Calculated properties

Formula & Space group & Case & Method & Remark & Formation energy (EF = Eg/2) [eV] \\
\hline
Na5Pr4Si4O16F & I-4 & S on F's site, in the growth that favours it most & r²SCAN with HSE06 band edges & further charges may be stable & 1.60 \\
beta-Li3O4P & - & Mg dopant on a Li site (Mg_Li), Wyckoff 2a (0, 0.16, 0), at the chemical potential limit that most favors the defect & r²SCAN with HSE06 band edges & - & 0.39 \\
ZnGaAsS & R3m & N on S's site, in the growth that favours it most & r²SCAN with HSE06 band edges & - & 0.80 \\
Na2BeB2O5 & C2/c & interstitial Be, in the growth that favours it most & r²SCAN with HSE06 band edges & - & 1.81 \\
alpha-N4Si3 & - & interstitial Mg (Mg_i), under the most favorable growth conditions for the defect & r²SCAN with HSE06 band edges & further charges may be stable & 2.42 \\
FO2Sb & Cc, #9 & Cl dopant on an O site (Cl_O), 4a position, fractional coordinates 0.07, 0.08, 0.75, equilibrated with the crystal's decomposition phases & r²SCAN with HSE06 band edges & further charges may be stable & 1.94 \\
wurtzite InSb & - & O dopant on a Sb site (O_Sb), under the most favorable growth conditions for the defect & r²SCAN+rVV10 with HSE06 band edges & further charges may be stable & 2.43 \\
Ca4GeP4 & P4_2/nmc, #137 & Cr dopant on a Ge site (Cr_Ge), under the most favorable growth conditions for the defect & r²SCAN with HSE06 band edges & further charges may be stable & 0.17 \\
ZnAs2 & P21/c & Se on As's site, site 4e at 0.07 0.74 0.89, in the growth that favours it most & r²SCAN with HSE06 band edges & - & 1.33 \\
N2O2Pt & R-3m, #166 & S dopant on an O site (S_O), chemical potentials set by the host's decomposition products & r²SCAN+rVV10 with HSE06 band edges & - & 1.80 \\
Cs2Te3 & Cmc2_1, #36 & F dopant on a Te site (F_Te), 8b lattice site, (x, y, z) = (0.25, 0.33, 0.85), growth limit where this defect forms most easily & r²SCAN+rVV10 with HSE06 band edges & - & 0.98 \\
Ag2O11Ta4 & R-3c, #167 & Ta vacancy (V_Ta), 6b site (0, 0, 0), in equilibrium with the compound's decomposition products & r²SCAN with HSE06 band edges & - & 3.10 \\
GeInSe & R-3m, #166 & Sb dopant on a Se site (Sb_Se), under the most favorable growth conditions for the defect & r²SCAN+rVV10 with HSE06 band edges & - & 0.81 \\
CdPSbSn & Cc, #9 & Sb-on-P antisite (Sb_P), under the most favorable growth conditions for the defect & r²SCAN+rVV10 with HSE06 band edges & - & 0.12 \\
AgGaS5Zn3 & P1, #1 & Zn vacancy (V_Zn), Wyckoff 1a (0.01, 0.79, 0.41), at the chemical potential limit that most favors the defect & r²SCAN with HSE06 band edges & further charges may be stable & 0.77 \\
GaInO4Zn & R3m, #160 & Au dopant on a Zn site (Au_Zn), under the most favorable growth conditions for the defect & r²SCAN with HSE06 band edges & - & 2.35 \\